Calculated properties

TlHgPF6 (Cm)
functional: r2SCAN+rVV10
convex hull distance ΔE_hull: 63 meV per atom
cohesive energy of the solid: 3.70 eV per atom
density: 6.30 g/cc
heat of formation with spin-orbit effects included: -2.340 eV per atom

KDyP4O12 (C2/c)
functional: r2SCAN
remark: 4f levels left out
convex hull distance ΔE_hull: 0.0 meV per atom
density: 3.67 g/cc

CdKPS4 (P2_1/m)
functional: r2SCAN+rVV10
convex hull distance ΔE_hull: 7 meV per atom
cohesive energy of the solid: 3.37 eV per atom
density: 3.13 g/cc

MnSrCl5 (C2/c)
functional: r2SCAN+U+rVV10
convex hull distance ΔE_hull: 50 meV per atom
density: 2.86 g/cc

CuBiNaBr5 (C2/c)
functional: r2SCAN+rVV10
convex hull distance ΔE_hull: 53 meV per atom
cohesive energy of the solid: 2.80 eV per atom
density: 4.69 g/cc
heat of formation with spin-orbit effects included: -0.854 eV per atom

ULi2Rb3Br9 (P-3m1)
functional: r2SCAN+U
convex hull distance ΔE_hull: 31 meV per atom
density: 4.02 g/cc

InScMn2O6 (R3)
functional: r2SCAN+U
convex hull distance ΔE_hull: 59 meV per atom
density: 5.43 g/cc

SnY2Se4 (Fd-3m)
functional: r2SCAN+rVV10
convex hull distance ΔE_hull: 84 meV per atom
cohesive energy of the solid: 4.90 eV per atom
density: 4.74 g/cc
heat of formation with spin-orbit effects included: -1.614 eV per atom

BaB2O5H2 (P2/c)
functional: r2SCAN
convex hull distance ΔE_hull: 0.0 meV per atom
cohesive energy of the solid: 5.71 eV per atom
density: 4.05 g/cc
lab value: BaB2O5H2 (phase not stated): density = 3.3 g/cm³ (298 K)

SrAs2O6 (P6_3/mcm)
functional: r2SCAN
convex hull distance ΔE_hull: 0.0 meV per atom
cohesive energy of the solid: 4.67 eV per atom
density: 4.94 g/cc

Ti2ON2 (P1)
functional: r2SCAN
convex hull distance ΔE_hull: 62 meV per atom
cohesive energy of the solid: 6.49 eV per atom
density: 4.42 g/cc

C13H17NO3 (P-1)
functional: r2SCAN+rVV10
convex hull distance ΔE_hull: 108 meV per atom
cohesive energy of the solid: 4.80 eV per atom
density: 1.37 g/cc

MoAlIn2O6 (R3)
functional: r2SCAN+U
convex hull distance ΔE_hull: 61 meV per atom
density: 6.57 g/cc

LuOCl (R-3m)
functional: r2SCAN+rVV10
convex hull distance ΔE_hull: 0.0 meV per atom
cohesive energy of the solid: 6.37 eV per atom
density: 6.93 g/cc

Fe3LiCl9 (Cc)
functional: r2SCAN+U+rVV10
convex hull distance ΔE_hull: 105 meV per atom
density: 2.28 g/cc

PuMgBa2O6 (Fm-3m)
functional: r2SCAN+U
convex hull distance ΔE_hull: 0.0 meV per atom
density: 7.30 g/cc

InN3H9Cl3 (P-1)
functional: r2SCAN+rVV10
convex hull distance ΔE_hull: 0.0 meV per atom
cohesive energy of the solid: 3.39 eV per atom
density: 2.44 g/cc

MgSnS2O8 (C2/m)
functional: r2SCAN
convex hull distance ΔE_hull: 51 meV per atom
cohesive energy of the solid: 4.58 eV per atom
density: 3.55 g/cc
heat of formation with spin-orbit effects included: -1.773 eV per atom

LuNa2F6 (P1)
functional: r2SCAN
convex hull distance ΔE_hull: 44 meV per atom
cohesive energy of the solid: 4.56 eV per atom
density: 5.21 g/cc

SiSCl (P-1)
functional: r2SCAN+rVV10
convex hull distance ΔE_hull: 45 meV per atom
cohesive energy of the solid: 4.03 eV per atom
density: 2.02 g/cc

ordered CsBa0.5Sr0.5Br3 (P2_1/c)
functional: r2SCAN+rVV10
convex hull distance ΔE_hull: 45 meV per atom
cohesive energy of the solid: 3.75 eV per atom
density: 3.85 g/cc

Ca3Si2As4 (C2/c)
functional: r2SCAN
convex hull distance ΔE_hull: 9 meV per atom
cohesive energy of the solid: 3.99 eV per atom
density: 3.65 g/cc

Cu2PtBr5 (P1)
functional: r2SCAN+rVV10
convex hull distance ΔE_hull: 67 meV per atom
cohesive energy of the solid: 3.03 eV per atom
density: 6.02 g/cc

CaRe3(OH)3S4·3H2O (P-3)
functional: r2SCAN+rVV10
convex hull distance ΔE_hull: 0.0 meV per atom
cohesive energy of the solid: 4.53 eV per atom
density: 5.02 g/cc
heat of formation with spin-orbit effects included: -1.188 eV per atom